| Formula | Symmetry | Functional | Remark | Result |
|---|---|---|---|---|
| Na2Fe3F8 | R-3m | r2SCAN+U | - | unit cell volume (hexagonal axes) 530.8 Å³; number of formula units Z 3 |
| CuCoO$_{3}$ | R-3, #148 | r2SCAN+rVV10 | - | unit cell volume (hexagonal axes, Z = 6) 266.1 Å³ |
| NaBa2O6I | Fm-3m | hybrid DFT (HSE06) | - | unit cell volume 579.3 Å³; number of formula units Z 4; volume per atom 14.48 Å³ |
| Zn4P2S | P4/mmm | PBE+D3 | - | unit cell volume (Z = 1) 124.1 Å³ |
| KBrCl$_{2}$ | P6$_{3}$/mmc, #194 | DFT (r2SCAN) | - | unit cell volume (Z = 2) 321.7 Å³; volume per atom 40.21 Å³ |
| BaMgO$_{2}$ | P4/mmm, #123 | DFT (r2SCAN) | - | unit cell volume (4 atoms) 66.85 Å³; volume per atom 16.71 Å³ |
| VRe4N3 | P-6m2 | DFT (r2SCAN) | - | unit cell volume 85.60 Å³; number of atoms in the cell 8 |
| YIn(AsO4)2 | I-4m2 | hybrid DFT (HSE06) | - | unit cell volume 302.9 Å³; number of formula units Z 2 |
| kesterite-type Cu$_{2}$CdSnS$_{4}$ | - | r2SCAN+rVV10 | - | unit cell volume (16 atoms) 334.6 Å³ |
| Sr$_{3}$NbZr$_{2}$O$_{9}$ | P4/mmm, #123 | SevenNet-l3i5 (machine-learned potential) | - | unit cell volume (15 atoms) 216.9 Å³ |
| Gd$_{2}$Ru$_{2}$O$_{7}$ | Fd-3m, #227 | DFT (r2SCAN) | - | unit cell volume (Z = 8) 1072 Å³ |
| EuAt$_{2}$ | P-3m1, #164 | r2SCAN+rVV10 | - | unit cell volume (3 atoms) 138.7 Å³ |
| Nb$_{16}$Co$_{16}$GaGe$_{15}$ | I-43m, #217 | DFT (r2SCAN) | - | unit cell volume (96 atoms) 1459 Å³ |
| Zr$_{3}$S$_{3}$Se$_{2}$Te | P3m1, #156 | optB86b-vdW | - | unit cell volume (Z = 1) 219.9 Å³ |
| skutterudite TbRu₄P₁₂ | - | DFT (r2SCAN) | - | unit cell volume 521.9 Å³; number of atoms in the cell 34 |
| Ba$_{2}$AlSi$_{3}$ | Imm2, #44 | DFT (r2SCAN) | - | unit cell volume (Z = 2) 317.8 Å³ |
| Ta$_{3}$Fe$_{5}$Be$_{2}$ | P4/mbm, #127 | DFT (r2SCAN) | - | unit cell volume 241.8 Å³; number of atoms in the cell 20 |
| K$_{2}$MgGeSe$_{2}$S$_{2}$ | C2, #5 | rev-vdW-DF2 | - | unit cell volume (16 atoms) 402.7 Å³ |
| AgHg$_{2}$BTe$_{4}$ | I-4, #82 | hybrid DFT (HSE06) | - | unit cell volume (Z = 2) 472.1 Å³ |
| Co$_{2}$CdZnO$_{4}$ | Cm, #8 | DFT-PBE | not the ground state | unit cell volume (16 atoms) 210.2 Å³ |
| GeSi$_{3}$O$_{8}$ | P3, #143 | DFT-PBE | - | unit cell volume (12 atoms) 199.9 Å³ |
| C$_{16}$H$_{12}$CdN$_{6}$O$_{4}$ | C2/c, #15 | r2SCAN+rVV10 | - | unit cell volume (156 atoms) 1537 Å³ |
| Fe$_{2}$Co$_{2}$Al$_{7}$ | C2/m, #12 | DFT-PBEsol | - | unit cell volume 284.0 Å³; number of formula units Z 2 |
| Ta$_{8}$Ag | C2/m, #12 | PET-OMat-S (machine-learned potential) | - | unit cell volume 328.0 Å³; number of formula units Z 2 |
| alpha-NaAlO2 | R-3m | DFT-PBE | - | unit cell volume (hexagonal axes, 12 atoms) 117.1 Å³ |
| Sc$_{5}$GeSe$_{2}$S$_{3}$ | C2/m, #12 | DFT (r2SCAN) | - | unit cell volume (Z = 2) 456.0 Å³; volume per atom 20.73 Å³ |
| SbCl$_{3}$ | P6$_{3}$, #173 | PET-MAD-S 1.6+D3(BJ) (machine-learned potential) | - | unit cell volume 244.2 Å³; number of atoms in the cell 8 |
| Zr2RuRh | Fm-3m | SCAN | - | unit cell volume 276.8 Å³; number of formula units Z 4 |
| PtSbSe$_{4}$ | C2/m, #12 | r2SCAN+rVV10 | - | unit cell volume (Z = 2) 287.8 Å³ |
| Ni$_{3}$Cu$_{7}$ | C2/m, #12 | r2SCAN+rVV10 | - | unit cell volume 218.8 Å³; number of formula units Z 2 |
| In2NP | P3m1 | PET-OMat-S (machine-learned potential) | - | unit cell volume 84.12 Å³; number of atoms in the cell 4 |
| TlBa$_{16}$Cu$_{15}$O$_{24}$ | Cm, #8 | r2SCANh | - | unit cell volume 2386 Å³; number of formula units Z 2 |